Calculated properties

Formula; Symmetry; Method; Free-carrier plasma energy without interband screening [eV]; Smallest principal value of unscreened ħω_p [eV]; Lowest volume plasmon energy E_p [eV]; Solar absorptance at zero transmittance [%]; T_lum (film thickness 10 nm) [%]; Hyperbolic bandwidth [eV]
Ta2TeS3; Imm2; r2SCAN+rVV10; 2.36; 0.63; 20.82; 69; 63; 0.51